Computed values

hybrid DFT (HSE06) run on C10H17NO5S (space group P-1) finished: calculated smallest direct band-gap energy Eg,dir = 6.29 eV, calculated band gap including spin-orbit coupling = 6.27 eV
rMS-RPBEl run on ordered Ag₄Al₁.₅Ga₁.₅ (space group No. 6), Pm order with 29% unlike pairs finished: electronic DOS in a window of about ±0.4 eV centered on the Fermi energy = 0.282 states/eV per atom
r2SCANh run on Sr₂SiF₈ (space group No. 12) finished: mean atomic volume = 14.0 Å^3/atom
DFT (r2SCAN) run on ordered Mg₀.₅Zn₀.₅S (space group No. 26) finished: main Raman peak position = 68 cm⁻¹, percent area of the most intense Raman band = 25, Raman efficiency (strongest line) = 15 ×10⁻⁹ per cm per sr, combined scattering efficiency of all Raman-active modes = 59 ×10⁻⁹ per cm per sr, orientationally averaged clamped-ion permittivity = 4.50
DFT (r2SCAN) run on Pd₃MgSb (space group No. 10) finished: bulk resistivity times mean free path along the axis where the product is largest = 23.4 ×10⁻¹⁶ Ω m²
hybrid DFT (HSE06) run on orthorhombic chromium molybdate finished: calculated bandgap energy = 4.18 eV
DFT (r2SCAN) run on GaSnLiF₆ (space group No. 149) finished: hole conductivity effective mass (directional harmonic mean) = 1.075 m₀
r2SCAN+rVV10 and r2SCAN run on 3R-WS2 (space group R3m) finished: electron Fröhlich parameter αe = 0.002, polaron binding energy for electrons = 0.11 meV, m*_pol (electron) = 0.58 m₀, Fröhlich coupling constant α for holes = 0.003, hole polaron binding energy = 0.12 meV, hole polaron effective mass = 0.66 m₀
DFT-PBEsol run on Ni₃CaB₂ (space group No. 191), (101̄1)-oriented surface, no spin finished: work function = 3.61 eV
HSE06+SOC run on Pd₃NiZrHf₂As₄ (space group No. 6) finished: σ/τ at zero doping and T = 300 K = 20 ×10¹⁸ per Ω m s, σ/τ at zero doping and T = 600 K = 22 ×10¹⁸ per Ω m s, σ/τ at zero doping and T = 900 K = 25 ×10¹⁸ per Ω m s
DFT (r2SCAN) run on Mg4InGa5 (space group P4/mmm) finished: unscreened free-carrier plasma energy ħω_p = 8.61 eV, lowest principal unscreened plasma frequency = 7.42 eV, lowest plasmon frequency = 12.88 eV, negative of the ratio of the real to the imaginary part of the permittivity at 633 nm = 1.5, fraction of incident sunlight absorbed by an opaque specimen = 14 %, VLT (10 nm film) = 13 %
DFT (r2SCAN) run on AuTa₃C₂ (space group No. 194) finished: tantalum 5d density of states at the Fermi energy per eV per tantalum atom = 0.42, gold 5d density of states at the Fermi energy per eV per gold atom = 0.15, carbon 2p density of states at the Fermi energy per eV per carbon atom = 0.083
HSE06+SOC run on Ag₂S₂O₇ (silver pyrosulfate) (space group No. 2), positive charge carriers (holes) (remark: The holes are so heavy that they may hop rather than move in bands, which the calculation assumes) finished: maximum power factor per unit relaxation time (PF/τ) at 300 K = 8.8 ×10¹⁰ W/(m K² s), maximum power factor per unit relaxation time (PF/τ) at 600 K = 11 ×10¹⁰ W/(m K² s), maximum power factor per unit relaxation time (PF/τ) at 900 K = 10 ×10¹⁰ W/(m K² s)
DFT (r2SCAN) run on CdCu₂SiTeS₃ (space group No. 8), (111)-oriented surface, top layer Cu, then S, from the bulk band edges finished: surface electron affinity = 4.21 eV
r2SCAN with HSE06 band edges run on In3(PO4)2 (space group I-43d), O vacancy, site 48e at 0.04 0.38 0.13, in the growth that favours it most (remark: further charges may be stable; From another starting structure this defect rearranged the whole cell, so a lower form exists, its energies are upper limits, and its levels may be wrong) finished: defect formation energy E^f for a mid-gap Fermi level = 1.11 eV
DFT (r2SCAN) run on Cu2BS3 (space group Cmc21) finished: mean atomic volume = 15.2 Å^3/atom
r2SCAN shifted to the HSE06 gap run on RbNaCd3O4 (space group Cm) finished: n(0) = 2.01, clamped-ion dielectric permittivity ε(∞) = 4.05, RI at 589 nm = 2.31, birefringence Δn at long wavelengths = 0.093, birefringence value (Δn) at λ = 589 nm = 0.151, energy at which direct absorption first reaches 1 per micrometre = 1.81 eV
r2SCAN+rVV10 run on ZnSrSb (space group No. 12), at 600 K finished: heat-carrier mean free path (median) = 13 nm, v_median of heat-carrying phonons = 2.0 km s⁻¹, median heat-carrier lifetime = 5.2 ps
DFT (r2SCAN) run on Au₁₁PtLa (space group No. 12) finished: reflectance at 450 nm = 52 %, reflectance at 550 nm = 57 %, reflectance at 633 nm = 61 %, reflectance at 650 nm = 62 %
r2SCAN+U run on CoSO4 (space group Cmcm), at 300 K finished: upper cut-off frequency enclosing 50% of the integrated spectral thermal conductivity κ(ω) for 100 nm grains = 103 cm⁻¹, upper cut-off frequency enclosing 90% of the integrated spectral thermal conductivity κ(ω) for 100 nm grains = 219 cm⁻¹
DFT (r2SCAN) run on Au₂La₂As₃ (space group No. 12) finished: plasma energy = 0.50 eV, Fermi-surface rms average of vF = 3.14 ×10⁵ m/s, ρ0 × λ = 686 ×10⁻¹⁶ Ω m², minimum unscreened plasma frequency = 0.21 eV, Drude plasma energy (maximum over directions) = 0.68 eV, ρλ along the most favorable axis = 369 ×10⁻¹⁶ Ω m²
DFT (r2SCAN) run on Mg₆Se₅S (space group No. 12), (101̄)-oriented surface, top layer Mg₆Se₅S, then Mg₆Se₅S, from the bulk band edges finished: surface electron affinity = 2.72 eV
DFT (r2SCAN) run on SnNiLa (space group No. 62), Si as a dilute alloying solute (remark: it replaces Sn; with a chemical potential of -0.92 eV for the replaced atom) finished: ΔH_sol (elemental solute reference) = -0.94 eV
DFT (r2SCAN) run on Cu2MgSnS4 (space group I-42m), at 300 K finished: single-grain lattice thermal conductivity κl (a axis, 100 nm grain) = 2.8 W/m·K, κL ∥ b (within one 100 nm grain) = 2.8 W/m·K, grain-interior phonon thermal conductivity parallel to c at 100 nm grain size = 2.3 W/m·K
HSE06 with spin-orbit coupling run on Hg₂GeSiAs₄ (space group No. 82) finished: HSE06 band gap reduction due to spin-orbit coupling = 0.08 eV
DFT-PBEsol run on ordered Zr₂Se₀.₇₅S₀.₂₅ (space group No. 44) finished: longitudinal wave velocity of the polycrystalline aggregate = 5.468 km s⁻¹, aggregate shear-wave velocity VS = 3.002 km s⁻¹, θD from the mean sound velocity = 362.4 K
HSE06+D3 run on VTe₂H (space group No. 160), 2D form, 3 layers finished: energy of cleavage = 0.37 J m⁻²
r2SCAN+rVV10 run on GaOCl (space group Pmmn) finished: electron effective mass m* = 0.37 m₀
r2SCAN+rVV10 run on hexagonal HfB₂(101̄1)/rhombohedral B₆As(101̄1) junction finished: minimum distance across the interface d_min = 1.99 Å, dipole potential step across the interface = -1.06 eV
r2SCAN+rVV10 run on tetragonal Y₂BiO₂(103)/rhombohedral RbLaO₂(101̄4) junction, coincidence cell 2 finished: minimum distance across the interface d_min = 2.17 Å, dipole potential step across the interface = 2.25 eV
DFT (r2SCAN) run on Au₂SbTe (space group No. 166) finished: hyperbolic window width = 0.00 eV, mean imaginary part of the interband dielectric function from 800 to 2500 nm = 39
hybrid DFT (HSE06) run on TaRu₂Ba₃O₉ (space group No. 194) finished: calculated bandgap energy = 1.07 eV